Simulation summary

According to DFT-r2SCAN, LaPd5Al2 (Immm) has an absorptive part of the interband relative permittivity at 0.5 eV of 45, an absorptive part of the interband relative permittivity at 0.75 eV of 37, an absorptive part of the interband relative permittivity at 1 eV of 32, an absorptive part of the interband relative permittivity at 1.25 eV of 28, an absorptive part of the interband relative permittivity at 1.5 eV of 23 and an absorptive part of the interband relative permittivity at 2 eV of 21.